DFT results

Formula & Symmetry & Method & Conventional cell volume [Å³] & Number of formula units Z & Volume per atom [Å³] \\
\hline
InYAl2N4 & P3m1 & PET-OMat-S (machine-learned potential) & 110.5 & 1 & 13.81 \\